- Sr2RuH6 (Fm-3m), temperature: 300: Boltzmann equation in PET-MAD, on a structure that the potential relaxed and DFT didn't MLIP-BTE fraction of phonon thermal conductivity arising from intermode tunneling at room temperature 1.40 %, relative contribution of four-phonon processes to the scattering of heat-carrying modes at room temperature, from the Boltzmann transport equation with a machine-learned potential 15.0 %, MLIP-BTE mean free path Λ_50 at 50% thermal conductivity accumulation at room temperature 73.3 nm, MLIP lattice thermal conductivity in the a direction at room temperature from the phonon BTE 16.77 W m-1 K-1, b-axis lattice thermal conductivity at room temperature (machine-learned interatomic potential, phonon BTE) 16.77 W m-1 K-1, phonon thermal conductivity along the c axis at room temperature from the BTE with an ML potential 16.77 W m-1 K-1
- CuAuGa2Te4 (I-4), temperature: 300: Boltzmann equation in PET-MAD, on a structure that the potential relaxed and DFT didn't MLIP-BTE fraction of phonon thermal conductivity arising from intermode tunneling at room temperature 16.47 %, relative contribution of four-phonon processes to the scattering of heat-carrying modes at room temperature, from the Boltzmann transport equation with a machine-learned potential 26.3 %, MLIP-BTE mean free path Λ_50 at 50% thermal conductivity accumulation at room temperature 6.6 nm, MLIP lattice thermal conductivity in the a direction at room temperature from the phonon BTE 0.71 W m-1 K-1, b-axis lattice thermal conductivity at room temperature (machine-learned interatomic potential, phonon BTE) 0.71 W m-1 K-1, phonon thermal conductivity along the c axis at room temperature from the BTE with an ML potential 0.60 W m-1 K-1
- LiGaMo₂O₈ (P1̄), temperature: 300: Boltzmann equation in PET-MAD, on a structure that the potential relaxed and DFT didn't MLIP-BTE fraction of phonon thermal conductivity arising from intermode tunneling at room temperature 29.82 %, relative contribution of four-phonon processes to the scattering of heat-carrying modes at room temperature, from the Boltzmann transport equation with a machine-learned potential 13.2 %, MLIP-BTE mean free path Λ_50 at 50% thermal conductivity accumulation at room temperature 8.5 nm, MLIP lattice thermal conductivity in the a direction at room temperature from the phonon BTE 1.82 W m-1 K-1, b-axis lattice thermal conductivity at room temperature (machine-learned interatomic potential, phonon BTE) 1.67 W m-1 K-1, phonon thermal conductivity along the c axis at room temperature from the BTE with an ML potential 1.65 W m-1 K-1